Calculations on PdGe2 (space group Pnnm) with HSE06 yield a unit cell volume of 104.9 Å³ and a number of atoms in the cell of 6.

Calculations on chalcopyrite MgSiP2 with PBEsol+D3(BJ) yield a conventional cell volume of 322.9 Å³, a number of formula units Z of 4 and a volume per atom of 20.18 Å³.

Calculations on Zn2CrTe3 (space group Imm2) with PBE yield a unit cell volume of 358.5 Å³, a number of atoms in the cell of 12 and a volume per atom of 29.88 Å³.

Calculations on FePdP (space group P4/nmm) with SevenNet-l3i5 (machine-learned potential) yield a cell volume of 74.95 Å³, a number of atoms in the cell of 6 and a volume per atom of 12.49 Å³.

With PET-MAD-S 1.6 (machine-learned potential), we obtain for PtRu3GeSi3 (space group P4mm) a unit cell volume (8 atoms) of 105.5 Å³ and a volume per atom of 13.19 Å³.

With PBE, we obtain for InSbNAs (space group P3m1) a unit cell volume (Z = 1) of 93.46 Å³.

With r2SCAN, we obtain for ZnAuPd (space group Cm) a cell volume V of 183.6 Å³ and a number of formula units Z of 4.

With r2SCAN, we obtain for Zn2Tl5F13 (space group I4/mmm) a unit cell volume of 578.4 Å³ and a number of atoms in the cell of 40.

With r²SCAN+D3(BJ)-ATM, we obtain for TiZnF6 (space group R-3) a volume of the conventional unit cell (hexagonal axes, 24 atoms) of 300.2 Å³.

Calculations on W4IrB4 (space group C2/m) with r2SCAN yield a volume of the unit cell of 196.2 Å³ and a number of atoms in the cell of 18.

Calculations on Na5SbS4Br2 (space group Amm2) with r²SCAN+rVV10 yield a unit cell volume (Z = 2) of 637.2 Å³ and a volume per atom of 26.55 Å³.

Calculations on Sn2Ag2Ca2Te5 (space group P-3m1) with r²SCAN+rVV10 yield a unit cell volume of 328.6 Å³, a number of formula units Z of 1 and a volume per atom of 29.87 Å³.

Calculations on SnIrSr (space group P4/nmm) with r²SCAN+SOC yield a unit-cell volume of 153.9 Å³ and a number of atoms in the cell of 6.

Calculations on V2TiO4 (space group Cmmm) with r²SCAN+U yield a unit cell volume (Z = 2) of 154.8 Å³.

Calculations on SiSn (space group F-43m) with LDA yield a volume of the unit cell of 207.0 Å³ and a number of formula units Z of 4.

With PBE, we obtain for Ag3Cd (space group P63/mmc) a unit-cell volume (8 atoms) of 145.9 Å³.

Calculations on Al2AgLiTe2Se2 (space group C2) with BEEF-vdW yield a volume of the conventional unit cell (16 atoms) of 443.2 Å³.

With PBEsol, we obtain for normal spinel SnMg2O4 a cell volume V (56 atoms) of 631.7 Å³ and a volume per atom of 11.28 Å³.

With HSE06, we obtain for PtNb4 (space group C2/m) a unit-cell volume (10 atoms) of 170.5 Å³ and a volume per atom of 17.05 Å³.

Calculations on CaAl2Si2-type Cd2BaAs2 with PET-OMAD-S (machine-learned potential) yield a unit cell volume (5 atoms) of 133.8 Å³ and a volume per atom of 26.76 Å³.

With r²SCAN+rVV10, we obtain for PbNaAs (space group P63mc) a unit-cell volume (6 atoms) of 167.5 Å³.

With SevenNet-l3i5 (machine-learned potential), we obtain for Ga2MgO4 (space group R3m) a unit-cell volume (hexagonal axes, Z = 6) of 448.8 Å³.

With vdW-DF3-opt2, we obtain for L12 CrPt3 (space group Pm-3m) a conventional cell volume of 58.84 Å³ and a number of formula units Z of 1.

Calculations on TiYN2 (space group R-3m) with PBEsol yield a conventional cell volume (hexagonal axes) of 137.5 Å³ and a number of formula units Z of 3.